## chalcopyrite CuGaSe2 [I-42d]
r2SCAN results
Cv (T = 50 K): 33.2 J/(mol K)
Cv (T = 100 K): 66.0 J/(mol K)
Cv (T = 200 K): 88.4 J/(mol K)
Cv (T = 298 K): 94.4 J/(mol K)
Cv (T = 600 K): 98.4 J/(mol K)
Cv (T = 1000 K): 99.2 J/(mol K)

## Ti4W2Ge3C3 [C2/c]
r2SCAN results
formation energy relative to the convex hull: 35 meV per atom
cohesive energy of the solid: 6.37 eV/atom
N(E_F): 0.48 per eV per atom
bare electronic specific heat coefficient γ: 13.7 mJ/(mol K²)
density ρ: 8.52 g/cm^3
SOC-corrected formation energy: -0.603 eV/atom

## HfZr₂PdNi₃Sb₄ [Pm, #6]
PBEsol+DMFT results
coefficient of the T-linear term in the electronic heat capacity: 13.26 mJ/(mol K²)

## Ni3S [Cmcm]
PBEsol+DMFT results
coefficient of the T-linear term in the electronic heat capacity: 12.628 mJ/(mol K²)

## Y2ZrN3 [I4/mmm]
r2SCAN results
frequency of the lowest Γ-point optical mode (negative values denote imaginary frequencies): 166.7 1/cm
average linear CTE at 300 K: 7.591 ppm/°C
macroscopic Grüneisen parameter at 300 K: 1.770
C_p at 300 K: 124.44 J/(mol K)
entropy at 298.15 K: 122.52 J/(mol K)

## V₃Si [Fm-3m, #225]
PBEsol+DMFT results
coefficient of the T-linear term in the electronic heat capacity: 19.024 mJ/(mol K²)
measured: V3Si (A15, Pm-3n): Sommerfeld coefficient = 52.8 mJ/(mol K²)

## Ti₅Cr₃C₂N₂ [C2, #5]
PBEsol+DMFT results
coefficient of the T-linear term in the electronic heat capacity: 52.13 mJ/(mol K²)

## W3MoSe8 [P-6m2]
r²SCAN+rVV10 results
lattice vibrational entropy at 50 K: 30 J/(mol K)
lattice vibrational entropy at 100 K: 107 J/(mol K)
lattice vibrational entropy at 200 K: 254 J/(mol K)
lattice vibrational entropy at 298 K: 360 J/(mol K)
lattice vibrational entropy at 600 K: 560 J/(mol K)
lattice vibrational entropy at 1000 K: 712 J/(mol K)

## hexagonal Fe₃Ge
PBEsol+DMFT results
coefficient of the T-linear term in the electronic heat capacity: 93.24 mJ/(mol K²)

## NbFeP₂ [Pnma, #62]
r2SCAN results
formation energy relative to the convex hull: 80 meV per atom
cohesive energy of the solid: 5.17 eV/atom
N(E_F): 0.45 per eV per atom
bare electronic specific heat coefficient γ: 4.24 mJ/(mol K²)
density ρ: 6.27 g/cm^3

## Al4P2AsSb [P-42m]
PET-OMAD-S (machine-learned potential) results
frequency of the lowest Γ-point optical mode (negative values denote imaginary frequencies): 76.88 1/cm
average linear CTE at 300 K: 3.984 ppm/°C
macroscopic Grüneisen parameter at 300 K: 0.529
C_p at 300 K: 174.00 J/(mol K)
entropy at 298.15 K: 212.00 J/(mol K)

## Cu3P2S8 [P-3m1]
r²SCAN+rVV10 results
formation energy relative to the convex hull: 64 meV per atom
cohesive energy of the solid: 3.62 eV/atom
N(E_F): 0.04 per eV per atom
bare electronic specific heat coefficient γ: 1.2 mJ/(mol K²)
density ρ: 3.11 g/cm^3

## Ba2LaAsO6 [Fm-3m]
r2SCAN results
Cv (T = 50 K): 51 J/(mol K)
Cv (T = 100 K): 105 J/(mol K)
Cv (T = 200 K): 170 J/(mol K)
Cv (T = 298 K): 203 J/(mol K)
Cv (T = 600 K): 235 J/(mol K)
Cv (T = 1000 K): 244 J/(mol K)

## U₃Si₂ [P4/mbm, #127]
r2SCAN results
formation energy relative to the convex hull: 96 meV per atom
cohesive energy of the solid: 5.42 eV/atom
N(E_F): 1.19 per eV per atom
bare electronic specific heat coefficient γ: 14.00 mJ/(mol K²)
density ρ: 11.69 g/cm^3
SOC-corrected formation energy: -0.306 eV/atom
measured: density = 12.2 g/cm³ (ε, tetragonal), formation enthalpy = -170.3 kJ/mol (tetragonal)

## VMnSe2 [P-4m2]
PBEsol+DMFT results
coefficient of the T-linear term in the electronic heat capacity: 38.436 mJ/(mol K²)

## SrRu4B4 [P42/n]
r2SCAN results
formation energy relative to the convex hull: 32 meV per atom
cohesive energy of the solid: 6.12 eV/atom
N(E_F): 0.78 per eV per atom
bare electronic specific heat coefficient γ: 16.47 mJ/(mol K²)
density ρ: 7.80 g/cm^3

## FeGa₂Al₆ (10-10) surface [P-62m, #189], 18.2 Å film
PBEsol+DMFT results
coefficient of the T-linear term in the electronic heat capacity: 15.885 mJ/(mol K²)

## Nb₂W₂CN₃ [Pm, #6]
PBEsol+DMFT results
coefficient of the T-linear term in the electronic heat capacity: 5.184 mJ/(mol K²)

## Ag₃Sn crystal
r2SCAN results
relative volume of formation: -5.20 %
formation enthalpy: -5.16 kJ/mol
energy relative to the lowest-energy decomposition products: -5.2 kJ/mol

## CuAsSe4 [C2/m]
PBEsol+DMFT results
coefficient of the T-linear term in the electronic heat capacity: 6.972 mJ/(mol K²)

## PtPd₂Au [P4/mmm, #123]
PBEsol+DMFT results
coefficient of the T-linear term in the electronic heat capacity: 12.832 mJ/(mol K²)

## B2 FeSi
PET-OMAD-S (machine-learned potential) results
average linear CTE at 300 K: 10.04 ppm/°C
macroscopic Grüneisen parameter at 300 K: 2.103
C_p at 300 K: 43.02 J/(mol K)
entropy at 298.15 K: 39.22 J/(mol K)
measured: FeSi (P213): linear thermal expansion coefficient = 12.7 10⁻⁶/K (293 to 1343 K), heat capacity = 11.4 cal/(mol K) (298 K), standard entropy = 11 cal/(mol K) (298 K)

## ScPt₂Au [I4/mmm, #139]
r2SCAN results
formation energy relative to the convex hull: 57 meV per atom
cohesive energy of the solid: 5.63 eV/atom
N(E_F): 0.33 per eV per atom
bare electronic specific heat coefficient γ: 3.16 mJ/(mol K²)
density ρ: 15.89 g/cm^3
SOC-corrected formation energy: -0.912 eV/atom

## chalcopyrite MgSnAs₂
r²SCAN+rVV10 results
lattice vibrational entropy at 50 K: 19.2 J/(mol K)
lattice vibrational entropy at 100 K: 50.4 J/(mol K)
lattice vibrational entropy at 200 K: 102.0 J/(mol K)
lattice vibrational entropy at 298 K: 137.6 J/(mol K)
lattice vibrational entropy at 600 K: 204.8 J/(mol K)
lattice vibrational entropy at 1000 K: 255.2 J/(mol K)

## ZrPdCu₂ [Pmmn, #59]
r2SCAN results
formation energy relative to the convex hull: 51 meV per atom
cohesive energy of the solid: 4.77 eV/atom
N(E_F): 0.46 per eV per atom
bare electronic specific heat coefficient γ: 4.32 mJ/(mol K²)
density ρ: 9.05 g/cm^3

## NiPdAl [P4/nmm, #129]
r2SCAN results
formation energy relative to the convex hull: 92 meV per atom
cohesive energy of the solid: 4.69 eV/atom
N(E_F): 0.46 per eV per atom
bare electronic specific heat coefficient γ: 3.24 mJ/(mol K²)
density ρ: 8.07 g/cm^3

## A15 Cr₃Si
r2SCAN results
formation energy relative to the convex hull: 0.0 meV per atom
cohesive energy of the solid: 3.94 eV/atom
N(E_F): 0.58 per eV per atom
bare electronic specific heat coefficient γ: 5.44 mJ/(mol K²)
density ρ: 6.67 g/cm^3
measured: density = 6.46 g/cm³ (X-ray density)

## Sc₂SiS [R-3m, #166]
r2SCAN results
formation energy relative to the convex hull: 81 meV per atom
cohesive energy of the solid: 5.34 eV/atom
N(E_F): 0.24 per eV per atom
bare electronic specific heat coefficient γ: 2.20 mJ/(mol K²)
density ρ: 3.24 g/cm^3

## Zr₅Pb₃Se [P6₃/mcm, #193]
r2SCAN results
formation energy relative to the convex hull: 0.0 meV per atom
cohesive energy of the solid: 5.06 eV/atom
N(E_F): 0.35 per eV per atom
bare electronic specific heat coefficient γ: 7.56 mJ/(mol K²)
density ρ: 9.55 g/cm^3
SOC-corrected formation energy: -0.692 eV/atom

## Zr₂Pt [I4/mcm, #140]
r2SCAN results
formation energy relative to the convex hull: 0.0 meV per atom
cohesive energy of the solid: 6.51 eV/atom
N(E_F): 0.99 per eV per atom
bare electronic specific heat coefficient γ: 6.99 mJ/(mol K²)
density ρ: 10.29 g/cm^3
SOC-corrected formation energy: -0.828 eV/atom

## Ir₂NiGa [P4/mmm, #123]
PBEsol+DMFT results
coefficient of the T-linear term in the electronic heat capacity: 8.524 mJ/(mol K²)

## Sc₆Cu₅ [Immm, #71]
r2SCAN results
formation energy relative to the convex hull: 66 meV per atom
cohesive energy of the solid: 4.15 eV/atom
N(E_F): 0.66 per eV per atom
bare electronic specific heat coefficient γ: 17.1 mJ/(mol K²)
density ρ: 4.90 g/cm^3